r²SCAN run on MnNi6Zn5 (Cmmm, No. 65) finished: ⟨q_Bader⟩(Mn) = 0.65 e, ⟨q_Bader⟩(Ni) = -0.28 e, ⟨q_Bader⟩(Zn) = 0.21 e
r²SCAN run on Sc2VRu5Si2 (P4/mbm, No. 127) finished: ⟨q_Bader⟩(Sc) = 1.63 e, ⟨q_Bader⟩(V) = 1.11 e, ⟨q_Bader⟩(Ru) = -1.13 e, ⟨q_Bader⟩(Si) = 0.64 e
r²SCAN run on AlP3O9 (P-3c1) finished: ⟨q_Bader⟩(Al) = 2.64 e, ⟨q_Bader⟩(P) = 3.92 e, ⟨q_Bader⟩(O) = -1.60 e
r²SCAN run on Mg3AgZn (Pmmn) finished: ⟨q_Bader⟩(Mg) = 1.44 e, ⟨q_Bader⟩(Ag) = -2.31 e, ⟨q_Bader⟩(Zn) = -2.01 e
r2SCAN+rVV10 run on C34H32Cl4CuN6O2 (P-1, No. 2) finished: ⟨q_Bader⟩(N) = -0.54 e, ⟨q_Bader⟩(H) = 0.07 e, ⟨q_Bader⟩(Cu) = 1.05 e, ⟨q_Bader⟩(C) = 0.11 e, ⟨q_Bader⟩(O) = -1.12 e, ⟨q_Bader⟩(Cl) = -0.45 e
r²SCAN run on Bi3IrO7 (Cmcm, No. 63) finished: ⟨q_Bader⟩(Bi) = 2.01 e, ⟨q_Bader⟩(Ir) = 1.94 e, ⟨q_Bader⟩(O) = -1.14 e
r²SCAN run on CaAg3Ge2 (Immm, No. 71) finished: ⟨q_Bader⟩(Ca) = 1.39 e, ⟨q_Bader⟩(Ag) = -0.22 e, ⟨q_Bader⟩(Ge) = -0.37 e
r²SCAN run on HfIrAl (P-62m, No. 189) finished: ⟨q_Bader⟩(Hf) = 1.72 e, ⟨q_Bader⟩(Ir) = -3.44 e, ⟨q_Bader⟩(Al) = 1.71 e
r²SCAN run on K2MgWO2(PO4)2 (P1, No. 1) finished: ⟨q_Bader⟩(K) = 0.89 e, ⟨q_Bader⟩(Mg) = 1.78 e, ⟨q_Bader⟩(W) = 3.15 e, ⟨q_Bader⟩(P) = 3.87 e, ⟨q_Bader⟩(O) = -1.45 e
r²SCAN run on Y2Pd3CuGa4 (P-4m2, No. 115) finished: ⟨q_Bader⟩(Y) = 1.79 e, ⟨q_Bader⟩(Pd) = -1.16 e, ⟨q_Bader⟩(Cu) = -0.34 e, ⟨q_Bader⟩(Ga) = 0.06 e
r²SCAN run on Ag8Se2S (Cm, No. 8) finished: ⟨q_Bader⟩(Ag) = 0.22 e, ⟨q_Bader⟩(Se) = -0.54 e, ⟨q_Bader⟩(S) = -0.71 e
r2SCAN+rVV10 run on MnCrS4 (P2/m, No. 10) finished: ⟨q_Bader⟩(Mn) = 1.32 e, ⟨q_Bader⟩(Cr) = 1.39 e, ⟨q_Bader⟩(S) = -0.68 e
r2SCAN+rVV10 run on Tl2BaGeBr6 (P2_1/c, No. 14) finished: ⟨q_Bader⟩(Tl) = 0.69 e, ⟨q_Bader⟩(Ba) = 1.55 e, ⟨q_Bader⟩(Ge) = 1.04 e, ⟨q_Bader⟩(Br) = -0.66 e
r²SCAN run on NaGd2TaO6 (P21/c) finished: ⟨q_Bader⟩(Na) = 0.87 e, ⟨q_Bader⟩(Gd) = 2.17 e, ⟨q_Bader⟩(Ta) = 2.98 e, ⟨q_Bader⟩(O) = -1.36 e
r2SCAN+rVV10 run on Ag4GaTe5 (I4/m, No. 87) finished: ⟨q_Bader⟩(Ag) = 0.19 e, ⟨q_Bader⟩(Ga) = 0.65 e, ⟨q_Bader⟩(Te) = -0.28 e
r²SCAN run on V3Fe (Pm-3n, No. 223) finished: ⟨q_Bader⟩(V) = 0.48 e, ⟨q_Bader⟩(Fe) = -1.44 e